First-principles data

| Crystal | Symmetry | Case | Theory | Frequency below which heat is carried in 100 nm grains (50%) [cm-1] | Frequency below which heat is carried in 100 nm grains (90%) [cm-1] |
|---|---|---|---|---|---|
| Sc$_{4}$BCl$_{6}$ | Pbam, No. 55 | absolute temperature 600 K | r²SCAN | 79 | 183 |
| Ba3SiS5 | Pnma | at 600 K | r2SCAN+rVV10 | 36 | 96 |
| ZnMn$_{2}$O$_{6}$ | P$\bar{3}$1m, No. 162 | absolute temperature 300 K | r2SCAN+U | 104 | 305 |
| IrSbS$_{4}$ | C2/m, No. 12 | absolute temperature 600 K | r2SCAN+rVV10 | 86 | 149 |
| orthorhombic terbium manganite | - | absolute temperature 300 K | r2SCAN+U | 82 | 398 |
| Sr$_{3}$Ga$_{3}$Ge$_{2}$TaO$_{14}$ | P321, No. 150 | absolute temperature 300 K | r²SCAN | 57 | 262 |
| ScHfTaO$_{6}$ | P4$_{2}$nm, No. 102 | absolute temperature 600 K | r²SCAN | 89 | 262 |
| Sr$_{3}$P$_{14}$ | P2$_{1}$/c, No. 14 | absolute temperature 300 K | r²SCAN | 44 | 102 |
| soluble anhydrite (calcium sulphate) | P6$_{2}$22, No. 180 | absolute temperature 300 K | r²SCAN | 64 | 192 |
| scheelite dysprosium vanadate | - | absolute temperature 600 K | r²SCAN | 80 | 341 |
| Sc$_{2}$TiO$_{5}$ | Cmc2$_{1}$, No. 36 | absolute temperature 600 K | r²SCAN | 97 | 344 |
| YbClF | P4/nmm | at 600 K | r²SCAN | 61 | 277 |